Simulation summary

[r2SCAN, against HSE06's band edges] orthorhombic Bi2O2S (space group Pnnm, No. 58), Si_Bi center: energy separation between the deepest defect level and the nearest band edge = 0.40 eV